DFT-HSE06 predicts that Lu_Y in Y3Rh2NiIn3 (No. 157) (1 out of 9) (remark: doubtful: it includes the strain energy of another functional's geometry) has a ΔE_sub of 0.09 eV.
DFT-r2SCAN gives LaY2PdPt2Sn3 (No. 38) a C44 of 52.5 GPa, a C55 of 62.8 GPa and a C66 of 49.3 GPa.
DFT-r2SCAN gives TiTa2Ge2 (No. 127) an atomic volume of 16.2 A^3/atom.
DFT-r2SCAN gives the double perovskite NaLa2IrO6 (010) surface (top layer O, then O and La) a site-projected magnetic moment of the outermost Ir atoms of 0.73 μ_B.